Calculated properties

compound; symmetry; theory; unit cell volume [Å³]; number of atoms in the cell
Li4MnCrN4; #59; DFT-r2SCAN; 200.0; 20
PbSi7C2Ge6; Imm2; MACE-MPA-0 (machine-learned potential); 624.6; 32